Q: What does GGA-PBEsol give for AlIrZn2 [I-4m2, No. 119]?
A: The lowest optical phonon frequency at Γ (imaginary shown as negative) is 111.8 cm-1, the phonon-limited basal-plane resistivity at room temperature is 24.21 μΩ cm, the c-axis ρe-ph at room temperature is 42.28 μΩ cm, the e-ph coupling constant is 0.500 and the electronic mean free path ℓ at room temperature is 5.415 nm.

Q: What does PET-OMAD-S (machine-learned potential) give for VPdSi2 [P4/mmm, No. 123]?
A: The lowest optical phonon frequency at Γ (imaginary shown as negative) is 52.10 cm-1.

Task: estimate the GGA-PBEsol result for La2CuZnSi2 [P-6m2, No. 187].
Answer: lowest optical phonon frequency at Γ (imaginary shown as negative) 91.67 cm-1, phonon-limited basal-plane resistivity at room temperature 110.5 μΩ cm, c-axis ρe-ph at room temperature 549.8 μΩ cm, e-ph coupling constant 1.043 and electronic mean free path ℓ at room temperature 1.504 nm

Q: What does PET-OMat-S (machine-learned potential) give for Lu3FeSb [Pm-3m, No. 221]?
A: The lowest optical phonon frequency at Γ (imaginary shown as negative) is 46.52 cm-1.

Q: What does MACE-MPA-0 (machine-learned potential) give for Ba3OS2 [P-3m1] (+0.8% uniaxial strain along [1-100])?
A: The lowest optical phonon frequency at Γ (imaginary shown as negative) is 24.01 cm-1.

Q: What does SevenNet-0 (machine-learned potential) give for K2CdPbO4 [I-42m, No. 121]?
A: The lowest optical phonon frequency at Γ (imaginary shown as negative) is 68.19 cm-1.

Task: estimate the PET-OMAD-S (machine-learned potential) result for Ca2Zn2SiGe [P-6m2].
Answer: lowest optical phonon frequency at Γ (imaginary shown as negative) 58.93 cm-1

Q: What does PET-OMAD-S (machine-learned potential) give for AlCdPt2In2 [P-4m2, No. 115] (on the lattice of MgCdPt2In2)?
A: The lowest optical phonon frequency at Γ (imaginary shown as negative) is 68.86 cm-1.

Q: What does GGA-PBEsol give for Ca3AlN3 [P4/mmm, No. 123]?
A: The lowest optical phonon frequency at Γ (imaginary shown as negative) is 118.0 cm-1.

Task: estimate the HSE06 result for Hf2ZnN [R-3m, No. 166] (-1.2% biaxial strain in the (0001) plane).
Answer: lowest optical phonon frequency at Γ (imaginary shown as negative) 117.3 cm-1

Q: What does GGA-PBEsol give for VAu [P4/nmm, No. 129] (at 4 GPa)?
A: The lowest optical phonon frequency at Γ (imaginary shown as negative) is 103.3 cm-1.

Task: estimate the r²SCAN result for BaAs3 [C2/m, No. 12] (+0.8% biaxial strain in the (001) plane).
Answer: lowest optical phonon frequency at Γ (imaginary shown as negative) 44.99 cm-1